First-principles data

Formula	Space group	Method	Result
indium aluminum nitride In<sub>3</sub>AlN<sub>4</sub>	P-43m	r²SCAN	cell volume V 113.2 Å³; number of formula units Z 1
sodium iron oxide Na<sub>2</sub>Fe<sub>3</sub>O<sub>8</sub>	C2/m	r²SCAN	cell volume V (Z = 2) 288.9 Å³